DFT results

compound	symmetry	method	result
MnFe2TcO6	R3	r2SCAN+U	volumetric mass density 5.63 g/cm3; ΔE vs. competing phases 26 meV/atom
PbThF8	I-4	r2SCAN+rVV10	volumetric mass density 6.69 g/cm3; ΔE vs. competing phases 73 meV/atom; cohesive energy per atom 4.88 eV per atom
Ta7Ni	Pm-3	GGA-PBE	volumetric mass density 15.58 g/cm3; ΔE vs. competing phases 92 meV/atom; cohesive energy per atom 7.71 eV per atom; D(E_F) 1.43 per eV per atom
MgMn2O4	Imma	r2SCAN+U	volumetric mass density 4.42 g/cm3; ΔE vs. competing phases 28 meV/atom
SrYNi4	F-43m	r²SCAN	volumetric mass density 7.23 g/cm3; ΔE vs. competing phases 169 meV/atom; cohesive energy per atom 4.18 eV per atom; D(E_F) 1.01 per eV per atom
CsRb2BN2	I4/mmm	r2SCAN+rVV10	volumetric mass density 4.18 g/cm3; ΔE vs. competing phases 8 meV/atom; cohesive energy per atom 3.61 eV per atom
KInSnTe4	I-4	r²SCAN	volumetric mass density 4.48 g/cm3; ΔE vs. competing phases 30 meV/atom; cohesive energy per atom 2.79 eV per atom
CaBeH4	Cmcm	r²SCAN	volumetric mass density 1.39 g/cm3; ΔE vs. competing phases 11 meV/atom; cohesive energy per atom 2.99 eV per atom